First-principles data

## C16H11NO2 in P-1, no. 2
r²SCAN+rVV10 results
energy above hull: 211 meV/atom
cohesive energy: 5.41 eV/atom
density: 1.44 g/cm³

## Co2O9RuSr3 in P1, no. 1
r²SCAN+U results
magnetisation: 0.13 T
spin polarisation at Fermi level: 100 %

## HZO glass (Hf:Zr = 55:45)
r²SCAN+rVV10 results
remark: a learned potential made the glass
mean Born charge (Hf): 5.05 e
mean Born charge (O): -2.54 e
mean Born charge (Zr): 5.15 e

## Al6TaTi in P4/mmm, no. 123
DFT (r2SCAN) results
nearest neighbours (Al–Al): 2.70 Å
nearest neighbours (Ta–Al): 2.70 Å
nearest neighbours (Ti–Al): 2.70 Å

## Ba2O6UY in I4/m, no. 87
r²SCAN+U results
magnetisation: 0.071 T

## Ca3HfN6Zr2 in C2/m, no. 12
r²SCAN shifted to the HSE06 gap results
refractive index at long wavelengths: 2.77
electronic permittivity: 7.69
refractive index at 589 nm: 3.42
birefringence at long wavelengths: 0.160
birefringence at 589 nm: 0.223
onset of direct absorption at 1 per μm: 2.12 eV

## MnS2 in Pmn21
r²SCAN+rVV10 results
electron mass within layers: 0.90 m_e
electron density of states mass: 3.5 m_e
effective density of conduction states at 300 K: 1.6e+20 per cm³
distance to the next conduction band of its spin: 0.00 eV
hole mass: 0.63 m_e
hole mass within layers: 0.45 m_e

## Ir2LaMg4 in P42/mnm, no. 136
DFT (r2SCAN) results
interband ε2 (3 eV): 13
interband ε2 (5 eV): 5.6

## CdCu2S4Si in Pmn21, no. 31
hybrid DFT (HSE06) results
density: 4.22 g/cm³
energy above competing phases: -31 meV/atom
measured: density = 4.27 g/cm³ (orthorhombic, X-ray density)

## Al2Ga2N5Sc in R3m, no. 160
MACE-MPA-0 (machine-learned potential) results
remark: without LO-TO splitting
top optical phonon: 759 cm⁻¹

## Ca2MnO6Ta in P-1, no. 2
r²SCAN+U results
largest spin moment within a sphere: 3.29 μB

## monoclinic manganese thiogallate
DFT (r2SCAN) results
rms displacement at 298 K (S, a): 0.106 Å
rms displacement at 298 K (S, b): 0.101 Å
rms displacement at 298 K (S, c): 0.096 Å

## C12H19Cl3N2O in P1, no. 1
r²SCAN+rVV10 results
hole mass (at 11° from b): 4.8 m_e
hole mass (at 8° from a): 12 m_e

## Im-3m W(111) on Fdd2 Sr3As4(010)
r²SCAN+rVV10 results
remark: this method failed a lab check: work of separation
work of separation: 2.52 J/m²

## AgGaSe4Zn2 in I-42m, no. 121
r²SCAN+rVV10 results
density: 5.53 g/cm³
energy above competing phases: 9 meV/atom
cohesive energy: 3.21 eV/atom

## double perovskite Ba2O6RuTm
DFT (r2SCAN) results
volume: 14.2 Å³ per atom

## Cs2HgI2F2 in I4/mmm
r²SCAN+rVV10 results
electron mass (in the ab plane): 0.80 m_e
electron mass (along c): 0.25 m_e

## CaSb5Sc4 in Immm, no. 71
r²SCAN+rVV10 results
wavelength (dip in reflectance): 700 nm
reflectance (dip in reflectance): 39 %

## AgCl4Cu2 in I-4, no. 82
GFN1-xTB (tight binding) results
lowest optical phonon at the zone centre (negative if imaginary): 50.13 cm⁻¹

## silver aluminate in Pna21, no. 33
DFT (r2SCAN) results
largest longitudinal e: 0.58 C/m²
largest longitudinal d: 7.9 pC/N
largest shear d: 11.7 pC/N
size of hydrostatic d: 1.1 pC/N
largest longitudinal g: 90.1 mV m/N
largest thickness coupling k2: 2.1 %

## Bi2TeSe2 in R3m, holes
HSE06 with spin–orbit coupling results
Seebeck coefficient at 600 K (doping 1e+19 per cm³): 167 μV/K
Seebeck coefficient at 600 K (doping 1e+20 per cm³): 194 μV/K
Seebeck coefficient at 600 K (doping 1e+21 per cm³): 78 μV/K

## Zr2MoGe2 in P4/mbm
DFT (PBEsol) results
remark: doubtful: the k-mesh, or the interpolation on it, may be too coarse
density of states within about 0.2 eV of the Fermi level: 0.280 states/eV per atom

## ErTi3N4 in P63/mmc
DFT (r2SCAN) results
volume: 10.4 Å³ per atom

## NaPb2NpO6 in P21/c
DFT (r2SCAN) results
distance to the next valence band: 0.00 eV

## Br6CrRb2Tl in P21/c, no. 14
r²SCAN+U+rVV10 results
band centre from the valence band top (filled shells, Cr 3d): -2.28 eV
electrons per atom (filled shells, Br 4p): 5.5
band centre from the valence band top (filled shells, Br 4p): -1.67 eV

## Ba3Ca2N6Si2 in C2/c, no. 15, Ca-on-Ba antisite defect, Wyck. 4e, frac. coords [0, 0.1, 0.25]
r²SCAN with HSE06 band edges results
transition level above valence band (+1/0): 0.20 eV
transition level below conduction band (+1/0): 2.43 eV

## PPd3Sr in P4mm, no. 99
DFT (r2SCAN) results
reflectance (450 nm): 52 %
reflectance (550 nm): 48 %
reflectance (633 nm): 49 %
reflectance (650 nm): 49 %

## AuCa2Na3O6 in C2/m, no. 12
DFT (r2SCAN) results
volume: 12.8 Å³ per atom

## CdHgMg2Se4 in I-42m, no. 121, Li incorporated on the Hg sublattice
r²SCAN+rVV10 with HSE06 band edges results
remark: further charges may be stable
unpaired electrons (charge 0): 1
unpaired electrons (charge -1): 0.00

## LaMgPd4Sb2 in R-3m, no. 166
DFT (r2SCAN) results
volume: 19.7 Å³ per atom

## AgGaNa3O4V in R3m, no. 160
DFT (r2SCAN) results
energy of formation: -1.75 eV per atom

## B2 CuPd
DFT (PBEsol) results
bulk modulus: 184 GPa